DFT results

## F-43m BP(100) on P4/nmm Bi2OS2(001)
r²SCAN+rVV10 results
shortest distance across the interface: 1.75 Å

## LaAuAl3 in I4mm
r²SCAN results
absorption cross section per unit volume of a small sphere in water from 400 to 700 nm: 14 μm²/μm³
absorption cross section per unit volume of a small sphere in water from 700 to 1350 nm: 4.4 μm²/μm³

## trigonal strontium phosphide (Sr3P2) in P-3m1
PBEsol results
lowest optical-branch frequency at the BZ center (negative for an imaginary mode): 106.5 cm⁻¹
lattice thermal conductivity (κxx + κyy + κzz)/3 at room temperature: 2.142 W m-1 K-1
lattice thermal conductivity perpendicular to the c axis at room temperature: 2.158 W m-1 K-1
c-axis component of the lattice thermal conductivity tensor at room temperature: 2.111 W m-1 K-1
mean κ_lat of the monoisotopic crystal at room temperature: 2.145 W m-1 K-1

## cubic cesium lead neptunium oxide (Cs4PbNp3O12) in Im-3m, Mössbauer signal from 237Np nuclei
r²SCAN results
Np isomer shift relative to NpAl2: -55 mm/s

## orthorhombic BaSrLaAlO5 in Pnma
HSE06 results
formation energy per atom: -3.1 eV/atom

## monoclinic nickel zirconium selenide (NiZr2Se4) in Cm
r²SCAN results
plasma energy: 0.36 eV
rms electron group velocity at EF: 1.98 ×10⁵ m/s
ρλ: 803 ×10⁻¹⁶ Ω m²
smallest principal plasma frequency: 0.26 eV
ħω_p (max): 0.41 eV
ρλ product along the best axis: 654 ×10⁻¹⁶ Ω m²

## orthorhombic strontium zirconium selenide (SrZrSe3) in Pnma
HSE06 results
theoretical band gap: 0.8 eV

## YAlCl6 in C2, +2% biaxial strain in the (001) plane
r²SCAN+rVV10 results
theoretical minimum direct band gap: 5.024 eV

## Y3RuBr3 in P21/m, 99Ru Mössbauer spectrum
r²SCAN+rVV10 results
Ru isomer shift δ (vs. Ru metal): 0.25 mm/s
Mössbauer quadrupole coupling of ruthenium: -1.25 mm/s
electric field gradient Vzz at Ru: -16.1 ×10²¹ V/m²
Ru-site field-gradient asymmetry parameter: 0.20

## orthorhombic BaSrMgAsP in Cmc21
r²SCAN+rVV10 results
magnitude of the Sr quadrupole coupling constant: 44.8 MHz
highest nuclear quadrupole resonance frequency of strontium: 7.36 MHz
electric field gradient Vzz at Mg: -1.02 ×10²¹ V/m²
Mg-site field-gradient asymmetry parameter: 0.76
magnitude of the Mg quadrupole coupling constant: 4.91 MHz
highest nuclear quadrupole resonance frequency of magnesium: 1.35 MHz

## tetragonal Pd8Ga intermetallic in I4/mmm
optPBE-vdW results
density of states within about 0.2 eV of the Fermi energy: 1.188 states/eV per atom

## monoclinic YPd2Sn intermetallic in P21/m
r²SCAN results
spectral position of the reflectivity minimum: 460 nm
reflectance at the dip minimum: 31 %